Formula & Symmetry & Functional & Result \\
\hline
La3CoSi3 & P-1 & r²SCAN & first-neighbor distance r(Co–Si) 2.32 angstrom; minimum Si–Si interatomic distance 2.45 angstrom; first-neighbor distance r(La–Co) 2.95 angstrom; first-neighbor distance r(La–Si) 2.99 angstrom \\
cubic ScZrCuGa & F-43m, cubic & r²SCAN & first-neighbor distance r(Sc–Cu) 2.86 angstrom; first-neighbor distance r(Sc–Ga) 2.86 angstrom; first-neighbor distance r(Zr–Cu) 2.86 angstrom \\
BaLa2TiN4 & Cmcm & r²SCAN & first-neighbor distance r(Ti–N) 1.87 angstrom; first-neighbor distance r(La–N) 2.52 angstrom; first-neighbor distance r(Ba–N) 2.98 angstrom \\
orthorhombic Y3ScO6 & Cmc2_1, orthorhombic & r²SCAN & first-neighbor distance r(Sc–O) 1.98 angstrom; first-neighbor distance r(Y–O) 2.23 angstrom \\
monoclinic Rb2NaLaBr6 & P2_1/c, monoclinic & r2SCAN+rVV10 & first-neighbor distance r(Na–Br) 2.89 angstrom; first-neighbor distance r(La–Br) 2.92 angstrom; first-neighbor distance r(Rb–Br) 3.42 angstrom \\
hexagonal BaPt & P6_3/mmc, hexagonal & r²SCAN & minimum Pt–Pt interatomic distance 2.73 angstrom; first-neighbor distance r(Ba–Pt) 3.24 angstrom \\
orthorhombic YNiAg & Cmcm, orthorhombic & r²SCAN & minimum Ni–Ni interatomic distance 2.32 angstrom; first-neighbor distance r(Ni–Ag) 2.75 angstrom; first-neighbor distance r(Y–Ni) 2.82 angstrom \\
tetragonal RbMnRhAs2 & I-4m2, tetragonal & r²SCAN & first-neighbor distance r(Mn–As) 2.45 angstrom; first-neighbor distance r(Rh–As) 2.45 angstrom; first-neighbor distance r(Rb–As) 3.56 angstrom \\